Computed values

With r2SCAN+rVV10, we obtain for FeC4O4 [Ibam, orthorhombic] (on the lattice of RuC4O4) a calculated E_gap of 1.93 eV.
With HSE06 hybrid DFT, we obtain for Y2(CN2)3 [C2/m] a calculated E_gap of 3.61 eV.
With HSE06 hybrid DFT, we obtain for Fe(OH)Cl [P2_1/c, monoclinic] a calculated E_gap of 3.99 eV.
Calculations on GdUTe4 [Imm2, orthorhombic] with HSE06 hybrid DFT yield a calculated E_gap of 0.00 eV.